Be1 Te4 Zn3 in I-42m
functional: r2SCAN+rVV10
unit cell volume (Z = 2): 425.1 Å³

Ag1 Ba1 Cd2 Ge1 in I4mm
functional: PET-MAD-S 1.6 (machine-learned potential)
cell volume V (Z = 2): 252.0 Å³

C2 N3 Nb4 Ta1 in P-6m2
functional: PBE
unit cell volume (Z = 1): 111.8 Å³
volume per atom: 11.18 Å³

Ca1 Cu3 O12 V4 in R-3
functional: r2SCAN+U
unit-cell volume (hexagonal axes): 581.4 Å³
number of formula units Z: 3